First-principles data

Ni$_{2}$Si(100)/Au(111)
functional: r2SCAN+rVV10
ideal work of separation (W$_{sep}$): 2.76 J/m^2
shortest nearest-neighbour distance across the interface: 2.44 angstrom
ΔΦ (Ni$_{2}$Si relative to Au): -0.624 eV

BaGeF$_{6}$(11$\bar{2}$0)/CsN$_{3}$(110)
functional: r2SCAN+rVV10
ideal work of separation (W$_{sep}$): 0.122 J/m^2
shortest nearest-neighbour distance across the interface: 3.16 angstrom
interface dipole (ID): 0.175 eV

Au(111)/Ta$_{2}$B(101), coincidence cell 2
functional: r2SCAN+rVV10
ideal work of separation (W$_{sep}$): 3.55 J/m^2
shortest nearest-neighbour distance across the interface: 2.26 angstrom
ΔΦ (Au relative to Ta$_{2}$B): 1.64 eV

Pt$_{2}$Si(100)/LaP(100)
functional: r2SCAN+rVV10
remark: this method failed a lab check: work of separation
ideal work of separation (W$_{sep}$): 1.82 J/m^2

ZrO$_{2}$(110) (polar orthorhombic hafnia type) covered by Au(111)
functional: r2SCAN+rVV10
remark: this method failed a lab check: a work of adhesion's change between two substrates
separation work: 1.00 J/m^2
work of adhesion (lesser of the work of separation and twice the metal surface energy): 0.996 J/m^2
contact angle θ: 101 °

Nb$_{4}$AlC$_{3}$(0001)/CuGaTe$_{2}$(103)
functional: r2SCAN+rVV10
remark: this method failed a lab check: work of separation
ideal work of separation (W$_{sep}$): 2.56 J/m^2

I-42d AgInSe2(110) on P-4m2 AlInAs2(112) [zincblende (110)], fit 2
functional: r2SCAN+rVV10
ideal work of adhesion: 1.24 J/m^2
smallest atom-to-atom distance between the two slabs: 2.41 angstrom
interfacial dipole step Δ$_{dip}$: 0.15 eV

ZnF$_{2}$(110)/CdGeAs$_{2}$(101)
functional: r2SCAN+rVV10
ideal work of separation (W$_{sep}$): 0.493 J/m^2
shortest nearest-neighbour distance across the interface: 2.30 angstrom
interface dipole (ID): 0.692 eV

PbTe(110)/Si(100), coincidence cell 4
functional: r2SCAN+rVV10
ideal work of separation (W$_{sep}$): 1.15 J/m^2
shortest nearest-neighbour distance across the interface: 2.56 angstrom
interface dipole (ID): -0.791 eV

BaAg$_{5}$(0001)/YB$_{4}$(110)
functional: r2SCAN+rVV10
ideal work of separation (W$_{sep}$): 2.33 J/m^2
shortest nearest-neighbour distance across the interface: 2.19 angstrom
ΔΦ (BaAg$_{5}$ relative to YB$_{4}$): -1.88 eV

ZrB$_{12}$(110)/RuAl(110)
functional: r2SCAN+rVV10
ideal work of separation (W$_{sep}$): 5.11 J/m^2
shortest nearest-neighbour distance across the interface: 2.07 angstrom
ΔΦ (ZrB$_{12}$ relative to RuAl): -0.31 eV

Co2Si-type Ni$_{2}$Si(101) covered by Li(110)
functional: r2SCAN+rVV10
remark: this method failed its lab check
separation work: 2.55 J/m^2
contact angle θ: 0 °

P-3m1 Ag2F(10-10) on Pm-3m NbO(100)
functional: r2SCAN+rVV10
ideal work of separation (W$_{sep}$): 3.02 J/m^2
shortest nearest-neighbour distance across the interface: 1.99 angstrom
ΔΦ (Ag$_{2}$F relative to NbO): 1.56 eV

film of R-3 BaSnF6(11-20) on F-43m AlP(110)
functional: r2SCAN+rVV10
ideal work of separation (W$_{sep}$): 0.876 J/m^2
shortest nearest-neighbour distance across the interface: 1.70 angstrom
interface dipole (ID): -1.05 eV

AgLaOS(001)/Ca$_{3}$WO$_{6}$(001)
functional: r2SCAN+rVV10
ideal work of separation (W$_{sep}$): 1.46 J/m^2
shortest nearest-neighbour distance across the interface: 2.11 angstrom
interface dipole (ID): 0.753 eV

Ta(110) on MgAl2O4(001) (spinel structure)
functional: r2SCAN+rVV10
remark: this method failed a lab check: a work of adhesion's change between two substrates
separation work: 0.96 J/m^2
work of adhesion (lesser of the work of separation and twice the metal surface energy): 0.96 J/m^2
contact angle θ: 132 °

t-ZrO$_{2}$(001)/ZnSe(100)
functional: r2SCAN+rVV10
ideal work of separation (W$_{sep}$): 0.43 J/m^2
shortest nearest-neighbour distance across the interface: 2.04 angstrom
interface dipole (ID): -0.79 eV

In(101)/Cr$_{2}$AlC(10$\bar{1}$0), coincidence cell 3
functional: r2SCAN+rVV10
ideal work of separation (W$_{sep}$): 1.69 J/m^2
shortest nearest-neighbour distance across the interface: 2.32 angstrom
ΔΦ (In relative to Cr$_{2}$AlC): -0.492 eV

AlInAs$_{2}$(001) [zincblende (100)]/BiOF(001)
functional: r2SCAN+rVV10
ideal work of separation (W$_{sep}$): 0.457 J/m^2
shortest nearest-neighbour distance across the interface: 2.36 angstrom
interface dipole (ID): 0.765 eV

rhombohedral Al$_{2}$O$_{3}$(01$\bar{1}$2)/TiO$_{2}$(100) (P4$_{2}$/mnm)
functional: r2SCAN+rVV10
ideal work of separation (W$_{sep}$): 1.61 J/m^2
shortest nearest-neighbour distance across the interface: 1.82 angstrom
interface dipole (ID): -0.79 eV

ZrIr$_{3}$(100)/CoGa$_{3}$(001)
functional: r2SCAN+rVV10
ideal work of separation (W$_{sep}$): 4.87 J/m^2
shortest nearest-neighbour distance across the interface: 2.47 angstrom
ΔΦ (ZrIr$_{3}$ relative to CoGa$_{3}$): 0.83 eV

Pm-3m TiRu(110) on P-4m2 Si3Ge(112) [diamond structure (110)]
functional: r2SCAN+rVV10
remark: this method failed a lab check: work of separation
ideal work of separation (W$_{sep}$): 3.81 J/m^2

fluorite-type SrF$_{2}$(111) covered by Re(0001)
functional: r2SCAN+rVV10
remark: this method failed a lab check: a work of adhesion's change between two substrates
separation work: 0.560 J/m^2
work of adhesion (lesser of the work of separation and twice the metal surface energy): 0.556 J/m^2
contact angle θ: 146 °

TiSi-terminated Mn5Si3-type Ti$_{5}$Si$_{3}$(0001) covered by TiN(001)
functional: r2SCAN+rVV10
separation work: 2.07 J/m^2
work of adhesion (lesser of the work of separation and twice the metal surface energy): 2.07 J/m^2
contact angle θ: 81 °
interfacial distance: 1.80 angstrom

CdP$_{2}$(100)/Cs$_{2}$TeCl$_{6}$(100)
functional: r2SCAN+rVV10
ideal work of separation (W$_{sep}$): 0.237 J/m^2
shortest nearest-neighbour distance across the interface: 2.74 angstrom
interface dipole (ID): 1.27 eV

Cu(111)/Cu$_{2}$MgSiSe$_{4}$(010)
functional: r2SCAN+rVV10
remark: this method failed a lab check: work of separation
ideal work of separation (W$_{sep}$): 1.14 J/m^2

Ti$_{3}$Al(10$\bar{1}$0)/MnAl(101)
functional: r2SCAN+rVV10
ideal work of separation (W$_{sep}$): 3.78 J/m^2
shortest nearest-neighbour distance across the interface: 2.52 angstrom
ΔΦ (Ti$_{3}$Al relative to MnAl): -0.66 eV

ZrMo$_{2}$(100)/Mo$_{2}$B(001)
functional: r2SCAN+rVV10
ideal work of separation (W$_{sep}$): 5.05 J/m^2
shortest nearest-neighbour distance across the interface: 2.57 angstrom
ΔΦ (ZrMo$_{2}$ relative to Mo$_{2}$B): -1.48 eV

P63/mmc C(0001) on P21/m HfS3(001)
functional: r2SCAN+rVV10
remark: this method failed a lab check: work of separation
ideal work of separation (W$_{sep}$): 0.318 J/m^2

Pt(110)/PoO$_{2}$(110)
functional: r2SCAN+rVV10
remark: this method failed a lab check: work of separation
ideal work of separation (W$_{sep}$): 1.65 J/m^2

W5Si3-type W$_{5}$Si$_{3}$(101) covered by Cu(001)
functional: r2SCAN+rVV10
separation work: 3.63 J/m^2
work of adhesion (lesser of the work of separation and twice the metal surface energy): 3.63 J/m^2
contact angle θ: 37 °
interfacial distance: 1.86 angstrom

BaF$_{2}$(111)/t-ZrO$_{2}$(001), coincidence cell 3
functional: r2SCAN+rVV10
ideal work of separation (W$_{sep}$): 1.07 J/m^2
shortest nearest-neighbour distance across the interface: 2.27 angstrom
interface dipole (ID): -2.25 eV